Computed values

Crystal  Space group  Method  Remark  net moment m per formula unit [μ_B]
cubic Lu2O7Si2  #227  DFT-r2SCAN  -  0.00
tetragonal H2MgO2Sr2  #139  DFT-r2SCAN  -  0.00
trigonal Ag2Cs3F9In  #164  DFT-r2SCAN  -  1.00
Co2PtTe6  P-31m  r2SCAN+rVV10  -  0.00
monoclinic O6RuSnSr2  #12  MGGAC  another spin order may be lower  2.0
tetragonal IrNa4O5  #79  DFT-r2SCAN  -  0.00
monoclinic Mg3MoN4  #12  DFT-r2SCAN  -  0.00
tetragonal AgCu24Mo4Se32Ti3  #121  DFT-r2SCAN  the magnetic order is undecided  0.00